Simulation summary

Q: What does r²SCAN+rVV10 give for a-In0.31Sn0.31Si0.28Mg0.1O1.745 (remark: a learned potential made the glass)?
A: The ρ is 5.230 g/cm3, the Young modulus is 95.293 GPa, the mean cation coordination number is 5.164, the mean nearest-neighbour bond distance is 1.997 Å and the energy of formation ΔEf is -2.195 eV per atom.